When rhombohedral Ta2CrCo3 (R-3m) is calculated with r2SCAN + spin-orbit coupling, the orbital moment per Ta atom (M ∥ c) is -0.019 μB, the orbital moment per Cr atom (M ∥ c) is -0.038 μB, the orbital moment per Co atom (M ∥ c) is 0.113 μB, the orbital moment μ_L of Cr for spins parallel to the a axis is -0.019 μB and the orbital moment μ_L of Co for spins parallel to the a axis is 0.114 μB.
When amorphous aluminum magnesium silicon oxide (Al0.59Mg0.22Si0.19O1.485) is calculated with a learned potential, the mass density (ρ) is 2.762 g/cm3, the total atomic number density is 82.084 atoms/nm³ and the mean coordination of the cations is 4.355.
We ran r2SCAN meta-GGA on LiSn2F5 (Cc) and found that its E above hull is 59 meV per atom, its crystal binding energy relative to isolated atoms is 4.10 eV/atom, its calculated density is 4.73 g/cm3 and its ΔE_f with SOC is -2.531 eV/atom.
When VIr2Rh (P4/mmm) (-2% biaxial strain in the (110) plane) is calculated with r2SCAN+SOC, the density of states within about 0.2 eV of the Fermi energy is 0.477 states/eV per atom, the average v_F is 5.204 10⁵ m/s, the energy difference ΔE with respect to the unstrained lattice is 25.30 meV per atom and the average in-plane stress (σ_xx + σ_yy)/2 (tensile > 0) is -15.31 GPa.